DFT results

Formula  Symmetry  Theory  Result
RuNiCuAl3  Amm2  HSEsol  conventional cell volume 153.8 Å³; number of atoms in the cell 12
cubic Ag$_{2}$Se (silver selenide)  No. 225  r²SCAN  conventional cell volume (12 atoms) 261.1 Å³
hexagonal potassium bismuthide  No. 194  PET-OMAD-S (machine-learned potential)  volume of the unit cell 352.4 Å³; number of atoms in the cell 8; volume per atom 44.04 Å³
2H-tungsten disulfide  -  LDA  volume of the unit cell 101.3 Å³; number of atoms in the cell 6; volume per atom 16.89 Å³
monoclinic Ge$_{2}$N$_{2}$O  No. 9  r²SCAN+D3(BJ)-ATM  unit cell volume 262.7 Å³; number of atoms in the cell 20
omega-zirconium  No. 191  PBEsol  unit-cell volume (3 atoms) 66.32 Å³
Cd7Cr22S40  C2  r²SCAN  unit cell volume (Z = 2) 2636 Å³
trigonal Ta$_{3}$Te$_{2}$S$_{4}$  No. 156  r²SCAN+rVV10  unit cell volume (Z = 1) 200.9 Å³
triclinic Ag$_{7}$CuGa$_{8}$Se$_{8}$S$_{8}$  No. 1  r²SCANh  unit cell volume (32 atoms) 725.1 Å³; volume per atom 22.66 Å³
CdHg3MgTe5  R3m  LDA  unit-cell volume (hexagonal axes, 30 atoms) 1003 Å³
monoclinic K$_{6}$Cd$_{3}$O  No. 12  MACE-MPA-0 (machine-learned potential)  conventional cell volume 833.8 Å³; number of atoms in the cell 20
NiPtAgCuRu4  Pmm2  SOGGA  unit cell volume (Z = 1) 106.0 Å³